{"compound": "rhombohedral LaCrO₃", "method": "PET-OMat-S (machine-learned potential)", "remark": "not the ground state", "cell volume V (hexagonal axes, 30 atoms) [Å³]": 366.7}
{"compound": "orthorhombic TiTa₂Mo", "space_group": "Immm", "method": "r2SCAN+SOC", "cell volume V (8 atoms) [Å³]": 136.9, "volume per atom [Å³]": 17.11}
{"compound": "Co2Sc2Se5", "space_group": "I4/mmm", "method": "r2SCAN+rVV10", "cell volume V [Å³]": 354.2, "number of formula units Z": 2, "volume per atom [Å³]": 19.68}
{"compound": "delafossite CuInO₂", "method": "RPBE", "cell volume V (hexagonal axes, Z = 3) [Å³]": 176.0}
{"compound": "tetragonal Cs₂PbGeI₆", "space_group": "P4/m", "method": "PBE", "cell volume V (Z = 1) [Å³]": 471.3}
{"compound": "NdInO3", "space_group": "Pnma", "method": "r2SCAN", "cell volume V (Z = 4) [Å³]": 273.6, "volume per atom [Å³]": 13.68}
{"compound": "cubic Sr₃LaO₄", "space_group": "Pm3̄m", "method": "PBEsol", "cell volume V [Å³]": 132.7, "number of atoms in the cell": 8}
{"compound": "tetragonal NiCoAl₂", "space_group": "P4/mmm", "method": "PBEsol", "cell volume V (Z = 1) [Å³]": 46.11, "volume per atom [Å³]": 11.53}
{"compound": "tetragonal Nb₂MoO₆", "space_group": "P4₂/mnm", "method": "r2SCAN", "cell volume V (Z = 2) [Å³]": 210.6, "volume per atom [Å³]": 11.70}
{"compound": "orthorhombic MoI₂", "space_group": "Cmce", "method": "rVV10", "cell volume V (72 atoms) [Å³]": 2555}
{"compound": "monoclinic TeS₂", "space_group": "C2", "method": "rVV10", "cell volume V (6 atoms) [Å³]": 161.2, "volume per atom [Å³]": 26.87}
{"compound": "In2TiO3", "space_group": "Pnma", "method": "r2SCAN+U", "cell volume V (Z = 4) [Å³]": 429.1}